RPA@r2SCAN run on monoclinic ordered BaAl0.5In0.5SnH (space group Pm) finished: BaInSnH–BaAlSnH mixing energy (P3m1 endmembers as reference) = 0.018 meV per atom